First-principles data

Within r²SCAN, RhP$_2$ (No. 58) is found to have an absorption cross section per unit volume of a small sphere in water from 400 to 700 nm of 6.8 μm²/μm³ and an absorption cross section per unit volume of a small sphere in water from 700 to 1350 nm of 3.3 μm²/μm³. Cs$_2$Te$_2$ (No. 55) was studied in r2SCAN+rVV10 shifted to the HSE06 gap, where its refractive index for 589 nm light polarised parallel to the a-axis equals 2.71, its refractive index along the b axis at 589 nm equals 3.11 and its RI at 589 nm (along c) equals 2.18.